With r2SCAN, we obtain for the 99Ru Mössbauer spectrum of Ce2CoRu in Pmmn a Ru isomer shift relative to Ru metal of -0.10 mm/s, a signed quadrupole coupling constant (QCC) of Ru of -1.66 mm/s, a principal component of the electric field gradient at the ruthenium site of -21.5 ×10²¹ V/m² and a ruthenium electric field gradient (EFG) asymmetry parameter of 0.45.
Calculations on the 99Ru Mössbauer spectrum of Y₄Ni₃RuSi₄ in P4̄m2 with r2SCAN yield a Ru isomer shift relative to Ru metal of -0.19 mm/s, a signed quadrupole coupling constant (QCC) of Ru of -0.36 mm/s, a principal component of the electric field gradient at the ruthenium site of -4.68 ×10²¹ V/m² and a ruthenium electric field gradient (EFG) asymmetry parameter of 0.00.
With r2SCAN, we obtain for the 99Ru Mössbauer spectrum of K₄Ru₂H₇P₄O₁₈ in P2₁/c a Ru isomer shift relative to Ru metal of -0.47 mm/s, a signed quadrupole coupling constant (QCC) of Ru of 0.15 mm/s, a principal component of the electric field gradient at the ruthenium site of 1.92 ×10²¹ V/m² and a ruthenium electric field gradient (EFG) asymmetry parameter of 0.11.
Calculations on the 99Ru Mössbauer spectrum of Cs2RbRuF6 in Fm-3m with r2SCAN yield a Ru isomer shift relative to Ru metal of -0.75 mm/s, a signed quadrupole coupling constant (QCC) of Ru of -1.87 mm/s, a principal component of the electric field gradient at the ruthenium site of -24.1 ×10²¹ V/m² and a ruthenium electric field gradient (EFG) asymmetry parameter of 0.00.
With r2SCAN, we obtain for the 99Ru Mössbauer spectrum of CaLa₂MgRu in P4/mmm a Ru isomer shift relative to Ru metal of -0.04 mm/s, a signed quadrupole coupling constant (QCC) of Ru of -1.32 mm/s, a principal component of the electric field gradient at the ruthenium site of -17.1 ×10²¹ V/m² and a ruthenium electric field gradient (EFG) asymmetry parameter of 0.00.
With r2SCAN, we obtain for the 99Ru Mössbauer spectrum of Sc₁₀RuPd₃ in P6₃/mmc a Ru isomer shift relative to Ru metal of 0.53 mm/s, a signed quadrupole coupling constant (QCC) of Ru of 0.70 mm/s, a principal component of the electric field gradient at the ruthenium site of 9.05 ×10²¹ V/m² and a ruthenium electric field gradient (EFG) asymmetry parameter of 0.00.
Calculations on the 99Ru Mössbauer spectrum of Y₂Ni₃RuAs₄ in P4̄m2 with r2SCAN yield a Ru isomer shift relative to Ru metal of -0.53 mm/s, a signed quadrupole coupling constant (QCC) of Ru of -0.55 mm/s, a principal component of the electric field gradient at the ruthenium site of -7.08 ×10²¹ V/m² and a ruthenium electric field gradient (EFG) asymmetry parameter of 0.00.
Calculations on the 99Ru Mössbauer spectrum of La₆RuRh₂Ir in R3 with r2SCAN yield a Ru isomer shift relative to Ru metal of 0.17 mm/s, a signed quadrupole coupling constant (QCC) of Ru of -0.40 mm/s, a principal component of the electric field gradient at the ruthenium site of -5.22 ×10²¹ V/m² and a ruthenium electric field gradient (EFG) asymmetry parameter of 0.00.
Calculations on the 99Ru Mössbauer spectrum of Ti₂RuPt in Cmcm with r2SCAN yield a Ru isomer shift relative to Ru metal of -0.06 mm/s, a signed quadrupole coupling constant (QCC) of Ru of 0.10 mm/s, a principal component of the electric field gradient at the ruthenium site of 1.30 ×10²¹ V/m² and a ruthenium electric field gradient (EFG) asymmetry parameter of 0.41.
Calculations on the 99Ru Mössbauer spectrum of TmRuGe in Pnma with r2SCAN yield a Ru isomer shift relative to Ru metal of -0.35 mm/s, a signed quadrupole coupling constant (QCC) of Ru of 0.43 mm/s, a principal component of the electric field gradient at the ruthenium site of 5.52 ×10²¹ V/m² and a ruthenium electric field gradient (EFG) asymmetry parameter of 0.26.
With r2SCAN, we obtain for the 99Ru Mössbauer spectrum of Ru2AuAl3 in Cmmm a Ru isomer shift relative to Ru metal of -0.53 mm/s, a signed quadrupole coupling constant (QCC) of Ru of 0.04 mm/s, a principal component of the electric field gradient at the ruthenium site of 0.51 ×10²¹ V/m² and a ruthenium electric field gradient (EFG) asymmetry parameter of 0.56.
Calculations on the 99Ru Mössbauer spectrum of Ti₂RuB₂ in P4/mbm with r2SCAN yield a Ru isomer shift relative to Ru metal of 0.06 mm/s, a signed quadrupole coupling constant (QCC) of Ru of 0.88 mm/s, a principal component of the electric field gradient at the ruthenium site of 11.3 ×10²¹ V/m² and a ruthenium electric field gradient (EFG) asymmetry parameter of 0.00.